Simulation summary

compound & space group & system & functional & single-grain lattice thermal conductivity κl (a axis, 100 nm grain) [W/m·K] & lattice contribution to the thermal conductivity along b within one grain of size 100 nm [W/m·K] & c-axis κph within one 100 nm crystallite [W/m·K] \\
\hline
YScW2N6 & C2/c & at 600 K & r2SCAN meta-GGA & 2.8 & 2.2 & 4.0 \\
tetragonal AlAgGeSe4 & I-4, no. 82 & at 600 K & r2SCAN+rVV10 & 0.64 & 0.64 & 0.72 \\
Mn2GeSe4 & Pnma & at 300 K & r2SCAN meta-GGA & 0.94 & 1.3 & 1.6 \\
orthorhombic AlSbO4 & Cmmm, no. 65 & at 300 K & r2SCAN meta-GGA & 21 & 15 & 34 \\
monoclinic HfCu2Ba2S5 & C2/m, no. 12 & at 300 K & r2SCAN meta-GGA & 1.1 & 2.5 & 0.98 \\
tetragonal GdKTe4 & P4/nbm, no. 125 & at 600 K & r2SCAN+rVV10 & 0.85 & 0.85 & 0.29 \\
monoclinic Ga2Sr3N4 & C2/c, no. 15 & at 600 K & r2SCAN meta-GGA & 1.8 & 1.8 & 1.8 \\
orthorhombic TaCa5N5 & Pbcm, no. 57 & at 600 K & r2SCAN meta-GGA & 1.9 & 1.8 & 2.4 \\
orthorhombic HfMnSb2O8 & Cmmm, no. 65 & at 300 K & r2SCAN+U & 12 & 8.3 & 13 \\
GaSb3(PO4)6 & R3 & at 600 K & r2SCAN meta-GGA & 1.3 & 1.3 & 1.3 \\
ilmenite NaBiO3 & R-3 & at 600 K & r2SCAN meta-GGA & 2.5 & 2.5 & 1.0 \\
monoclinic AgRuP2O8 & C2/m, no. 12 & at 600 K & r2SCAN meta-GGA & 1.4 & 2.2 & 1.0 \\